Calculated properties

crystal & symmetry & functional & result \\
\hline
radium barium bromide (RaBa₂Br₆) & I4/mmm & r²SCAN+rVV10 & cell volume (18 atoms) 691.4 Å³ \\
zinc-blende ZnSe & F-43m & WC & cell volume 178.2 Å³; number of atoms in the cell 8; volume per atom 22.28 Å³ \\